[GFN1-xTB (tight binding)] Ga6PN5 (P31m): conventional cell volume = 173.1 Å³, number of atoms in the cell = 12
[DFT (PBEsol)] Ti4SiC2As (P-6m2): conventional cell volume (Z = 1) = 102.2 Å³
[AM05] Nd10OSe14 (I4_1/acd): conventional cell volume (Z = 8) = 4954 Å³
[DFT-LDA] PtMoTi2 (P4/mmm): conventional cell volume = 59.57 Å³, number of formula units Z = 1
[HSE06 hybrid DFT] Be2ZnO3 (Imm2): conventional cell volume = 98.52 Å³, number of formula units Z = 2
[r2SCAN+D3] AsTeSe4 (C2/m): conventional cell volume (12 atoms) = 298.9 Å³
[EAM (force field)] Ni3Pt2Fe2 (C2/m): conventional cell volume = 168.0 Å³, number of formula units Z = 2, volume per atom = 12.00 Å³
[HSE06 hybrid DFT] Al2InAgTe5 (P1): conventional cell volume = 295.7 Å³, number of atoms in the cell = 9
[r2SCAN meta-GGA] SrSi2 (P6_3/mmc): conventional cell volume = 139.4 Å³, number of formula units Z = 2, volume per atom = 23.24 Å³
[HSE06+D3] AlIn7Sb24S48 (Cm): conventional cell volume = 3883 Å³, number of formula units Z = 2
[DFT (PBEsol)] PtBa2H6 (Cmce): conventional cell volume = 500.5 Å³, number of formula units Z = 4, volume per atom = 13.90 Å³
[PET-OMat-S (machine-learned potential)] RuTaP (F-43m): conventional cell volume (12 atoms) = 201.3 Å³, volume per atom = 16.77 Å³
[r2SCAN meta-GGA] La2Ge2VN5 (P-4): conventional cell volume (Z = 4) = 633.2 Å³, volume per atom = 15.83 Å³
[EAM (force field)] Al3Ag (Cmmm): conventional cell volume = 133.2 Å³, number of atoms in the cell = 8
[MEAM (force field)] AlMg (R-3m): conventional cell volume (hexagonal axes) = 119.3 Å³, number of formula units Z = 3, volume per atom = 19.88 Å³
[DFT (PBEsol)] Ag2Sc2S3Se (C2): conventional cell volume = 383.8 Å³, number of formula units Z = 2, volume per atom = 23.98 Å³
[r2SCAN meta-GGA] CeHS (P6_3/mmc): conventional cell volume (Z = 2) = 104.3 Å³, volume per atom = 17.38 Å³
[PET-OMAD-S (machine-learned potential)] La2YLuPSbBi2 (Pm): conventional cell volume (Z = 1) = 241.7 Å³, volume per atom = 30.21 Å³
[r2SCAN meta-GGA] BeLiAs (R3m): conventional cell volume (hexagonal axes) = 371.8 Å³, number of formula units Z = 9
[r2SCAN meta-GGA] NiH2 (Fm-3m): conventional cell volume = 65.28 Å³, number of formula units Z = 4
[r2SCAN meta-GGA] Y4PAsBiSb (P2/m): conventional cell volume (8 atoms) = 216.3 Å³
[DFT (PBEsol)] AlLaBi2O6 (R3): conventional cell volume (hexagonal axes) = 424.9 Å³, number of atoms in the cell = 30
[r2SCAN meta-GGA] Re4PrB4 (P4_2/n): conventional cell volume (Z = 2) = 235.6 Å³
[r2SCAN meta-GGA] MnCo4Al5 (P4/mmm) (remark: doubtful): conventional cell volume (10 atoms) = 117.3 Å³